At the AFQMC level, Rb$_{2}$Te$_{5}$ (space group C2/m) shows an atomization energy per atom of 2.524 eV atom⁻¹.

At the r²SCAN level, Pt$_{15}$IrSe$_{16}$ (space group Fmmm) shows a mass density of 10.52 g cm⁻³ and an atomization energy per atom of 4.49 eV atom⁻¹.